Computed values

At the r²SCAN, harmonic level, MgSiO3 in C2/m shows a ratio of upper to lower edge energy of the lowest-energy phonon gap with the r2SCAN meta-GGA (taken as 1 if gapless) of 1.09, a zero-point energy (ZPE) calculated with r2SCAN of 90.8 meV atom⁻¹ and a lattice vibrational entropy (r2SCAN, T = 298 K) of 60.5 J/(mol K). In the lab, MgSiO3 (phase not stated) shows a standard entropy of 67.78 J/(mol K) (298 K). At the DFT (r2SCAN) level, hexagonal zirconium iridium arsenide Zr<sub>6</sub>IrAs<sub>2</sub> in P-62m, #189 shows an E above hull of 19 meV atom⁻¹, a cohesive energy (E<sub>coh</sub>) of 6.16 eV per atom, a density of states at the Fermi level of 0.78 per eV per atom, an unrenormalized Sommerfeld coefficient γ<sub>0</sub> of 16.47 mJ/(mol K²), a volumetric mass density of 8.18 g cm⁻³ and a heat of formation with spin-orbit effects included of -0.936 eV per atom. According to DFT (r2SCAN), hexagonal magnesium iridium aluminum silicide Mg<sub>3</sub>IrAl<sub>3</sub>Si<sub>2</sub> in P-62m, #189 has an E above hull of 60 meV atom⁻¹, a cohesive energy (E<sub>coh</sub>) of 3.97 eV per atom, a density of states at the Fermi level of 0.43 per eV per atom, an unrenormalized Sommerfeld coefficient γ<sub>0</sub> of 9.00 mJ/(mol K²), a volumetric mass density of 4.36 g cm⁻³ and a heat of formation with spin-orbit effects included of -0.366 eV per atom. At the DFT (r2SCAN) level, monoclinic calcium rhodium antimonide Ca<sub>4</sub>RhSb in C2/c, #15 shows an E above hull of 47 meV atom⁻¹, a cohesive energy (E<sub>coh</sub>) of 3.39 eV per atom, a density of states at the Fermi level of 0.36 per eV per atom, an unrenormalized Sommerfeld coefficient γ<sub>0</sub> of 5.04 mJ/(mol K²), a volumetric mass density of 3.52 g cm⁻³ and a heat of formation with spin-orbit effects included of -0.669 eV per atom.